monoclinic C12H4F6 (C2/c, no. 15) by r2SCAN+rVV10 → hole effective mass along c 1.1 m0, mh* along b 36 m0
orthorhombic BiInS3 (Pnma, no. 62) by r2SCAN+rVV10 → hole effective mass along c 1.2 m0, mh* along b 1.2 m0, hole mass along the a-axis 2.3 m0
tetragonal perovskite TiSnO3 by DFT (r2SCAN) → hole effective mass in the ab plane 0.44 m0, hole effective mass along c 1.2 m0
triclinic C24H38N6O4P2PdS4 (P-1, no. 2) by r2SCAN+rVV10 → effective hole mass 19° away from the [011] direction 21 m0
NiCr2PaO8 (I-4m2) by r2SCAN+U → hole effective mass in the ab plane 5.2 m0, hole effective mass along c 0.71 m0
triclinic AgCoF4 (P-1, no. 2) by r2SCAN+U → hole effective mass at 2° from the c axis 2.1 m0
monoclinic RbNa2PtF8 (P2/m, no. 10) by DFT (r2SCAN) → hole mass along the a-axis 4.5 m0, hole effective mass along c 14 m0, mh* along b 37 m0
monoclinic C10H10Br2O6 (Cc, no. 9) by r2SCAN+rVV10 → mh* along b 1.7 m0, hole effective mass at 10° from the c axis 36 m0
rhombohedral Ba2AlRuO6 (R-3m, no. 166) by DFT (r2SCAN) → hole effective mass in the ab plane 4.5 m0, hole effective mass along c 9.7 m0
monoclinic K2CrS3 (C2/c, no. 15) by r2SCAN+rVV10 → effective hole mass 2° away from the [10−1] direction 1.0 m0, mh* along b 17 m0, effective hole mass 29° away from the [101] direction 26 m0
orthorhombic potassium beryllium phosphate (Pna2_1, no. 33) by DFT (r2SCAN) → hole mass along the a-axis 2.2 m0, mh* along b 3.6 m0, hole effective mass along c 13 m0
triclinic C6H15BaO13P3 (P-1, no. 2) by r2SCAN+rVV10 → hole mass along the a-axis 1.0 m0
PbBi6PtI12 (R-3) by r2SCAN+rVV10 → hole effective mass in the ab plane 0.44 m0, hole effective mass along c 1.9 m0
orthorhombic phosphorus sesquisulfide (Pnma, no. 62) by r2SCAN+rVV10 → mh* along b 2.4 m0, hole effective mass along c 3.9 m0, hole mass along the a-axis 5.5 m0
orthorhombic CsLaMnTe3 (Cmcm, no. 63) by r2SCAN+rVV10 → hole mass along the a-axis 2.0 m0, mh* along b 2.9 m0, hole effective mass along c 3.9 m0
NaNiRhCl6 (P-31c) by r2SCAN+U → hole effective mass in the ab plane 5.2 m0, hole effective mass along c 4.4 m0
monoclinic Sr2HfSnO6 (P2_1/c, no. 14) by DFT (r2SCAN) → hole effective mass at 10° from the c* axis 3.0 m0, hole band mass in a direction inclined at 10° to [100] 3.1 m0, mh* along b 3.2 m0
γ-aluminium oxyhydroxide (Cmc2_1, no. 36) by r2SCAN+rVV10 → hole mass along the a-axis 0.58 m0, hole effective mass along c 1.4 m0
rhombohedral CsBiIn2Br6 (R3, no. 146) by r2SCAN+rVV10 → hole effective mass in the ab plane 0.64 m0, hole effective mass along c 1.2 m0
hexagonal Rb5CuAs2 (P6_3/mmc, no. 194) by r2SCAN+rVV10 → hole effective mass in the ab plane 2.3 m0, hole effective mass along c 2.5 m0
monoclinic Cs3La2NpTe6 (C2/m, no. 12) by r2SCAN+rVV10 → hole band mass in a direction inclined at 5° to [100] 1.0 m0, mh* along b 1.6 m0, hole effective mass at 5° from the c* axis 5.4 m0
monoclinic Na2CaNpO4 (P2/m, no. 10) by DFT (r2SCAN) → mh* along b 2.4 m0, hole effective mass along c 27 m0
C22H20CdN6O10 (P-1) by r2SCAN+rVV10 → hole mass along the a-axis 0.78 m0
monoclinic KHfS2F (P2_1/m, no. 11) by DFT (r2SCAN) → mh* along b 0.20 m0, hole effective mass along c 7.2 m0
rhombohedral Li2NpMoO6 (R3, no. 146) by DFT (r2SCAN) → hole effective mass along c 30 m0
CsRbAu2Se2 (Amm2) by r2SCAN+rVV10 → hole mass along the a-axis 0.57 m0, mh* along b 0.91 m0, hole effective mass along c 3.0 m0
monoclinic Tl3YBi2Se6 (C2/m, no. 12) by r2SCAN+rVV10 → hole effective mass at 7° from the c* axis 0.54 m0, hole band mass in a direction inclined at 7° to [100] 1.0 m0, mh* along b 1.3 m0
monoclinic C6H6Au2N4Sn (C2/c, no. 15) by r2SCAN+rVV10 → hole effective mass along c 0.23 m0, effective mass of holes normal to the (100) plane 13 m0, mh* along b 34 m0
orthorhombic MgAlVO4 (Imma, no. 74) by r2SCAN+U → hole effective mass along c 6.5 m0, mh* along b 9.3 m0, hole mass along the a-axis 16 m0
Sr4BiPI2 (P2/m) by r2SCAN+rVV10 → mh* along b 0.29 m0, effective hole mass 10° away from the [101] direction 3.6 m0, effective hole mass 11° away from the [10−1] direction 18 m0
Cs3BaCa2H9 (P-3m1) by DFT (r2SCAN) → hole effective mass in the ab plane 1.4 m0, hole effective mass along c 2.2 m0
monoclinic Rb3ScNp2S6 (C2/m, no. 12) by r2SCAN+rVV10 → mh* along b 0.85 m0, hole mass along the a-axis 0.85 m0, hole effective mass perpendicular to the ab plane 19 m0